First-principles data

MgPd2CuGa2 (P-3m1)
functional: r²SCAN
ρλ product along the least favorable axis: 9.59 ×10⁻¹⁶ Ω m²

CaVRh2 (P4/mmm)
functional: r2SCAN+SOC
spin magnetization: 0.14 T